With DFT (r2SCAN), we obtain for SrPd3AgAu intermetallic in P-6m2, hexagonal an interband part of Im ε(ω) at a photon energy of 3 eV of 9.3 and an interband part of Im ε(ω) at a photon energy of 5 eV of 3.8.
Calculations on SrPtAuBi2 intermetallic in P2_1/m, monoclinic with r2SCAN+rVV10 yield an interband part of Im ε(ω) at a photon energy of 3 eV of 10 and an interband part of Im ε(ω) at a photon energy of 5 eV of 6.8.
With DFT (r2SCAN), we obtain for YScRh4Ga2 intermetallic in P4/mmm, tetragonal an interband part of Im ε(ω) at a photon energy of 3 eV of 14 and an interband part of Im ε(ω) at a photon energy of 5 eV of 11.
Calculations on Co4Ga3Al in P4/mmm with DFT (r2SCAN) yield an interband part of Im ε(ω) at a photon energy of 3 eV of 8.6 and an interband part of Im ε(ω) at a photon energy of 5 eV of 10.
Calculations on ZrNi4B4 in P42/nmc with DFT (r2SCAN) yield an interband part of Im ε(ω) at a photon energy of 3 eV of 10 and an interband part of Im ε(ω) at a photon energy of 5 eV of 9.8.
With DFT (r2SCAN), we obtain for MgCu4Ge2 (magnesium copper germanide) in R-3m, rhombohedral an interband part of Im ε(ω) at a photon energy of 0.5 eV of 53, an interband part of Im ε(ω) at a photon energy of 0.75 eV of 44, an interband part of Im ε(ω) at a photon energy of 1 eV of 25, an interband part of Im ε(ω) at a photon energy of 1.25 eV of 28, an interband part of Im ε(ω) at a photon energy of 1.5 eV of 24 and an interband part of Im ε(ω) at a photon energy of 2 eV of 15.
With DFT (r2SCAN), we obtain for Sc6ZrS8 (scandium zirconium sulfide) in Fm-3m, cubic an interband part of Im ε(ω) at a photon energy of 3 eV of 1.4 and an interband part of Im ε(ω) at a photon energy of 5 eV of 6.6.
With r2SCAN+rVV10, we obtain for In5Bi3 in I4/mcm an interband part of Im ε(ω) at a photon energy of 3 eV of 9.3 and an interband part of Im ε(ω) at a photon energy of 5 eV of 2.8.
Calculations on AuLa4SSe2 in P2/m, monoclinic with r2SCAN+rVV10 yield an interband part of Im ε(ω) at a photon energy of 3 eV of 3.9 and an interband part of Im ε(ω) at a photon energy of 5 eV of 6.3.
Calculations on Y5Cu2Au3Al15 intermetallic in I4mm, tetragonal with DFT (r2SCAN) yield an interband part of Im ε(ω) at a photon energy of 0.5 eV of 25, an interband part of Im ε(ω) at a photon energy of 0.75 eV of 50, an interband part of Im ε(ω) at a photon energy of 1 eV of 30, an interband part of Im ε(ω) at a photon energy of 1.25 eV of 33, an interband part of Im ε(ω) at a photon energy of 1.5 eV of 32 and an interband part of Im ε(ω) at a photon energy of 2 eV of 26.
With DFT (r2SCAN), we obtain for Sc3CuGa2 intermetallic in P-3m1, trigonal an interband part of Im ε(ω) at a photon energy of 3 eV of 14 and an interband part of Im ε(ω) at a photon energy of 5 eV of 9.2.
With DFT (r2SCAN), we obtain for TaZn2 intermetallic in P6_3/mmc, hexagonal an interband part of Im ε(ω) at a photon energy of 0.5 eV of 79, an interband part of Im ε(ω) at a photon energy of 0.75 eV of 45, an interband part of Im ε(ω) at a photon energy of 1 eV of 39, an interband part of Im ε(ω) at a photon energy of 1.25 eV of 38, an interband part of Im ε(ω) at a photon energy of 1.5 eV of 33 and an interband part of Im ε(ω) at a photon energy of 2 eV of 19.
With DFT (r2SCAN), we obtain for Ca2MgPt3Zn4 intermetallic in P-4m2, tetragonal an interband part of Im ε(ω) at a photon energy of 3 eV of 7.7 and an interband part of Im ε(ω) at a photon energy of 5 eV of 4.9.
Calculations on ScZrFeRh in P4mm with DFT (r2SCAN) yield an interband part of Im ε(ω) at a photon energy of 3 eV of 17 and an interband part of Im ε(ω) at a photon energy of 5 eV of 15.
With r2SCAN+rVV10, we obtain for Se3Ta10Te in P4mm, tetragonal an interband part of Im ε(ω) at a photon energy of 3 eV of 13 and an interband part of Im ε(ω) at a photon energy of 5 eV of 13.
Calculations on Ca2Zn12Ga5 in R-3m with DFT (r2SCAN) yield an interband part of Im ε(ω) at a photon energy of 0.5 eV of 137, an interband part of Im ε(ω) at a photon energy of 0.75 eV of 102, an interband part of Im ε(ω) at a photon energy of 1 eV of 76, an interband part of Im ε(ω) at a photon energy of 1.25 eV of 65, an interband part of Im ε(ω) at a photon energy of 1.5 eV of 50 and an interband part of Im ε(ω) at a photon energy of 2 eV of 34.
Calculations on Pd2Zn3In intermetallic in P6/mmm, hexagonal with DFT (r2SCAN) yield an interband part of Im ε(ω) at a photon energy of 3 eV of 9.7 and an interband part of Im ε(ω) at a photon energy of 5 eV of 8.0.
Calculations on Mg2RhPd2Zn5 intermetallic in P4/mbm, tetragonal with DFT (r2SCAN) yield an interband part of Im ε(ω) at a photon energy of 3 eV of 10 and an interband part of Im ε(ω) at a photon energy of 5 eV of 6.1.
With DFT (r2SCAN), we obtain for Y4MgAl3 in P4/mmm an interband part of Im ε(ω) at a photon energy of 0.5 eV of 5.0, an interband part of Im ε(ω) at a photon energy of 0.75 eV of 7.0, an interband part of Im ε(ω) at a photon energy of 1 eV of 13, an interband part of Im ε(ω) at a photon energy of 1.25 eV of 28, an interband part of Im ε(ω) at a photon energy of 1.5 eV of 35 and an interband part of Im ε(ω) at a photon energy of 2 eV of 29.
With DFT (r2SCAN), we obtain for Ta5Mn4Pd intermetallic in P4/mmm, tetragonal an interband part of Im ε(ω) at a photon energy of 0.5 eV of 68, an interband part of Im ε(ω) at a photon energy of 0.75 eV of 66, an interband part of Im ε(ω) at a photon energy of 1 eV of 28, an interband part of Im ε(ω) at a photon energy of 1.25 eV of 22, an interband part of Im ε(ω) at a photon energy of 1.5 eV of 30 and an interband part of Im ε(ω) at a photon energy of 2 eV of 30.
With DFT (r2SCAN), we obtain for Y3CuGe3 (yttrium copper germanide) in C2/m, monoclinic an interband part of Im ε(ω) at a photon energy of 0.5 eV of 70, an interband part of Im ε(ω) at a photon energy of 0.75 eV of 44, an interband part of Im ε(ω) at a photon energy of 1 eV of 23, an interband part of Im ε(ω) at a photon energy of 1.25 eV of 16, an interband part of Im ε(ω) at a photon energy of 1.5 eV of 12 and an interband part of Im ε(ω) at a photon energy of 2 eV of 17.
With DFT (r2SCAN), we obtain for La2Rh2AuSi3 (lanthanum rhodium gold silicide) in Amm2, orthorhombic an interband part of Im ε(ω) at a photon energy of 0.5 eV of 51, an interband part of Im ε(ω) at a photon energy of 0.75 eV of 24, an interband part of Im ε(ω) at a photon energy of 1 eV of 21, an interband part of Im ε(ω) at a photon energy of 1.25 eV of 23, an interband part of Im ε(ω) at a photon energy of 1.5 eV of 18 and an interband part of Im ε(ω) at a photon energy of 2 eV of 13.
Calculations on NbRhZn in P63/mmc with DFT (r2SCAN) yield an interband part of Im ε(ω) at a photon energy of 0.5 eV of 39, an interband part of Im ε(ω) at a photon energy of 0.75 eV of 32, an interband part of Im ε(ω) at a photon energy of 1 eV of 30, an interband part of Im ε(ω) at a photon energy of 1.25 eV of 32, an interband part of Im ε(ω) at a photon energy of 1.5 eV of 29 and an interband part of Im ε(ω) at a photon energy of 2 eV of 31.
With DFT (r2SCAN), we obtain for MgPtIn5 in P4/mmm an interband part of Im ε(ω) at a photon energy of 3 eV of 8.2 and an interband part of Im ε(ω) at a photon energy of 5 eV of 3.4.
Calculations on Ca3Pd2Si4 (calcium palladium silicide) in C2/m, monoclinic with DFT (r2SCAN) yield an interband part of Im ε(ω) at a photon energy of 0.5 eV of 48, an interband part of Im ε(ω) at a photon energy of 0.75 eV of 29, an interband part of Im ε(ω) at a photon energy of 1 eV of 19, an interband part of Im ε(ω) at a photon energy of 1.25 eV of 16, an interband part of Im ε(ω) at a photon energy of 1.5 eV of 13 and an interband part of Im ε(ω) at a photon energy of 2 eV of 11.
Calculations on Ta2MnCo in Fm-3m with DFT (r2SCAN) yield an interband part of Im ε(ω) at a photon energy of 3 eV of 25 and an interband part of Im ε(ω) at a photon energy of 5 eV of 13.
With DFT (r2SCAN), we obtain for Y2NiAuC (yttrium nickel gold carbide) in P4/mmm, tetragonal an interband part of Im ε(ω) at a photon energy of 3 eV of 8.3 and an interband part of Im ε(ω) at a photon energy of 5 eV of 5.3.
With DFT (r2SCAN), we obtain for Ti2V2Al intermetallic in I4/mmm, tetragonal an interband part of Im ε(ω) at a photon energy of 0.5 eV of 43, an interband part of Im ε(ω) at a photon energy of 0.75 eV of 35, an interband part of Im ε(ω) at a photon energy of 1 eV of 33, an interband part of Im ε(ω) at a photon energy of 1.25 eV of 32, an interband part of Im ε(ω) at a photon energy of 1.5 eV of 31 and an interband part of Im ε(ω) at a photon energy of 2 eV of 28.
With DFT (r2SCAN), we obtain for YScRh2Ga4 intermetallic in Amm2, orthorhombic an interband part of Im ε(ω) at a photon energy of 0.5 eV of 47, an interband part of Im ε(ω) at a photon energy of 0.75 eV of 41, an interband part of Im ε(ω) at a photon energy of 1 eV of 27, an interband part of Im ε(ω) at a photon energy of 1.25 eV of 17, an interband part of Im ε(ω) at a photon energy of 1.5 eV of 18 and an interband part of Im ε(ω) at a photon energy of 2 eV of 15.
Calculations on Zr9Mo4P (zirconium molybdenum phosphide) in P6_3/mmc, hexagonal with DFT (r2SCAN) yield an interband part of Im ε(ω) at a photon energy of 3 eV of 19 and an interband part of Im ε(ω) at a photon energy of 5 eV of 11.
With DFT (r2SCAN), we obtain for Ga6Sn intermetallic in P4/nbm, tetragonal an interband part of Im ε(ω) at a photon energy of 0.5 eV of 220, an interband part of Im ε(ω) at a photon energy of 0.75 eV of 160, an interband part of Im ε(ω) at a photon energy of 1 eV of 151, an interband part of Im ε(ω) at a photon energy of 1.25 eV of 99, an interband part of Im ε(ω) at a photon energy of 1.5 eV of 66 and an interband part of Im ε(ω) at a photon energy of 2 eV of 31.
Calculations on Sr2Au3Al6 intermetallic in P-62m, hexagonal with DFT (r2SCAN) yield an interband part of Im ε(ω) at a photon energy of 0.5 eV of 67, an interband part of Im ε(ω) at a photon energy of 0.75 eV of 75, an interband part of Im ε(ω) at a photon energy of 1 eV of 59, an interband part of Im ε(ω) at a photon energy of 1.25 eV of 32, an interband part of Im ε(ω) at a photon energy of 1.5 eV of 21 and an interband part of Im ε(ω) at a photon energy of 2 eV of 13.